DFT results

stannite Cu2ZnSiTe4 (at 300 K) was studied in r²SCAN+rVV10, where its median free path of the heat carriers equals 150 nm, its thermal-conductivity-weighted median phonon group velocity equals 2.1 km/s and its median lifetime of the phonons responsible for heat conduction equals 74 ps. MgMnIn4Se8 [R3m, No. 160] (at 300 K) was studied in r²SCAN+rVV10, where its median free path of the heat carriers equals 100 nm, its thermal-conductivity-weighted median phonon group velocity equals 2.2 km/s and its median lifetime of the phonons responsible for heat conduction equals 40 ps. Within r²SCAN+rVV10, Rb2GeS3 [C2/m] (at 300 K) is found to have a median free path of the heat carriers of 6.7 nm, a thermal-conductivity-weighted median phonon group velocity of 1.8 km/s and a median lifetime of the phonons responsible for heat conduction of 3.5 ps. Within r2SCAN, BaSiTeO6 [P-31c] (at 300 K) is found to have a median free path of the heat carriers of 28 nm, a thermal-conductivity-weighted median phonon group velocity of 2.8 km/s and a median lifetime of the phonons responsible for heat conduction of 12 ps. Within r²SCAN+rVV10, Sr3Al2P4 [Pnnm, No. 58] (at 600 K) is found to have a median free path of the heat carriers of 19 nm, a thermal-conductivity-weighted median phonon group velocity of 2.7 km/s and a median lifetime of the phonons responsible for heat conduction of 6.6 ps. AgS2 [C2/m] (at 600 K) was studied in r²SCAN+rVV10, where its median free path of the heat carriers equals 8.7 nm, its thermal-conductivity-weighted median phonon group velocity equals 1.8 km/s and its median lifetime of the phonons responsible for heat conduction equals 4.4 ps. YCoTeO6 [P-31c, No. 163] (at 600 K) was studied in r²SCAN+U, where its median free path of the heat carriers equals 22 nm, its thermal-conductivity-weighted median phonon group velocity equals 3.4 km/s and its median lifetime of the phonons responsible for heat conduction equals 6.0 ps. Within r2SCAN, Sr2Mn2OSe2F2 [I4/mmm, No. 139] (at 300 K) is found to have a median free path of the heat carriers of 3.9 nm, a thermal-conductivity-weighted median phonon group velocity of 2.3 km/s and a median lifetime of the phonons responsible for heat conduction of 2.0 ps. Sr2CrVO6 [Fm-3m, No. 225] (at 300 K) was studied in r²SCAN+U, where its median free path of the heat carriers equals 8.9 nm, its thermal-conductivity-weighted median phonon group velocity equals 4.1 km/s and its median lifetime of the phonons responsible for heat conduction equals 3.5 ps. orthorhombic PtGe (at 300 K) was studied in r2SCAN, where its median free path of the heat carriers equals 17 nm, its thermal-conductivity-weighted median phonon group velocity equals 1.7 km/s and its median lifetime of the phonons responsible for heat conduction equals 9.2 ps. Cu2WSe4 [I-42m, No. 121] (at 600 K) was studied in r²SCAN+rVV10, where its median free path of the heat carriers equals 24 nm, its thermal-conductivity-weighted median phonon group velocity equals 1.7 km/s and its median lifetime of the phonons responsible for heat conduction equals 12 ps. Within r²SCAN+U, murdochite-type Ni6MnO8 (at 600 K) is found to have a median free path of the heat carriers of 46 nm, a thermal-conductivity-weighted median phonon group velocity of 3.7 km/s and a median lifetime of the phonons responsible for heat conduction of 12 ps. Mg6ZnCoO8 [P4/mmm, No. 123] (at 600 K) was studied in r²SCAN+U, where its median free path of the heat carriers equals 52 nm, its thermal-conductivity-weighted median phonon group velocity equals 5.2 km/s and its median lifetime of the phonons responsible for heat conduction equals 12 ps. Within r2SCAN, alpha-NaAlO2 (at 600 K) is found to have a median free path of the heat carriers of 4.8 nm, a thermal-conductivity-weighted median phonon group velocity of 4.7 km/s and a median lifetime of the phonons responsible for heat conduction of 1.1 ps. Within r2SCAN, K5Pr4Si4O16F [I-4, No. 82] (at 600 K) is found to have a median free path of the heat carriers of 14 nm, a thermal-conductivity-weighted median phonon group velocity of 2.9 km/s and a median lifetime of the phonons responsible for heat conduction of 3.0 ps. Within r2SCAN, delafossite AgAlO2 [R-3m] (at 600 K) is found to have a median free path of the heat carriers of 16 nm, a thermal-conductivity-weighted median phonon group velocity of 5.2 km/s and a median lifetime of the phonons responsible for heat conduction of 3.0 ps.